{"formula": "hexagonal intermetallic YNiGa", "sg": "P-6m2", "xc": "AM05", "unit cell volume [Å³]": 54.08, "number of atoms in the cell": 3}
{"formula": "trigonal intermetallic Ag₉Au₅", "sg": "P3m1", "xc": "DFT (PBEsol)", "unit cell volume [Å³]": 234.6, "number of atoms in the cell": 14}